Computed values

r2SCAN+D3 run on ordered scheelite-type bismuth iron molybdate (remark: D3 may have made this false) finished: cell volume V (Z = 4) = 979.9 Å³, volume per atom = 13.61 Å³
LDA run on Mg3NSb (Pm-3m) finished: unit cell volume (Z = 1) = 79.05 Å³, volume per atom = 15.81 Å³
PBE run on CsLuF4 (R-3m) finished: conventional cell volume (hexagonal axes) = 332.4 Å³, number of formula units Z = 3, volume per atom = 18.47 Å³
LDA run on VNb4N5 (P-6m2) finished: cell volume V (Z = 1) = 100.6 Å³, volume per atom = 10.06 Å³
PBEsol run on Rb3AlF6 (I4/m) finished: unit cell volume (20 atoms) = 344.7 Å³, volume per atom = 17.23 Å³
PBEsol run on GeSi3O8 (C2/m) finished: unit cell volume = 197.5 Å³, number of formula units Z = 2
MS-B86bl run on Ca3Ga (P4/mmm) finished: unit cell volume (Z = 1) = 138.1 Å³, volume per atom = 34.53 Å³
PET-OMat-S (machine-learned potential) run on SrPd2Ge2 (I4/mmm) finished: unit cell volume (Z = 2) = 205.4 Å³
PBEsol run on PbGe4Se2Te3 (Cm) finished: unit cell volume (20 atoms) = 512.7 Å³
PET-OMAD-S (machine-learned potential) run on BaPbTi2O6 (Amm2) finished: unit cell volume (20 atoms) = 251.5 Å³, volume per atom = 12.57 Å³
r2SCAN run on Li2LaAs2 (P-3m1) finished: unit-cell volume (Z = 1) = 116.3 Å³
r2SCAN run on Ba2SnGeO6 (P21) finished: cell volume V = 355.4 Å³, number of formula units Z = 2
SevenNet-0 (machine-learned potential) run on sodium acid fluoride (Pnnm) finished: volume of the conventional unit cell = 93.13 Å³, number of atoms in the cell = 8
N12 run on VGeSb (I4mm) finished: unit cell volume (6 atoms) = 98.26 Å³
r2SCAN run on Sc6AgIn3 (P21/m) finished: cell volume V (Z = 2) = 447.6 Å³
r2SCAN run on Ba3NTe (Pm-3m) finished: unit cell volume = 164.7 Å³, number of formula units Z = 1
MACE-MPA-0 (machine-learned potential) run on CaLa2TiO6 (C2/m) finished: cell volume V (Z = 2) = 277.2 Å³
r2SCAN run on TlMg4Te30O65 (P1) finished: volume of the unit cell (Z = 2) = 2956 Å³
r2SCAN+U+rVV10 run on Ca2MnGaO5 (Ima2) finished: unit cell volume = 437.0 Å³, number of formula units Z = 4
PBEsol run on L10 MnNi (P4/mmm) (remark: doubtful: it relaxed to a cell whose proportions differ from the given one's by over 8%) finished: unit-cell volume (2 atoms) = 21.97 Å³
WC run on Sc2BiSbO6 (R3) finished: volume of the unit cell (hexagonal axes) = 402.5 Å³, number of atoms in the cell = 30
MS-PBEl run on Mg6ZnSi (Pm-3) finished: conventional cell volume = 162.4 Å³, number of atoms in the cell = 8
r2SCAN+rVV10 run on Pd3SeS3Cl2 (Cm) finished: conventional cell volume (Z = 2) = 369.4 Å³, volume per atom = 20.52 Å³
r2SCAN run on Nb3Te4 (P63/m) finished: unit cell volume (Z = 2) = 370.6 Å³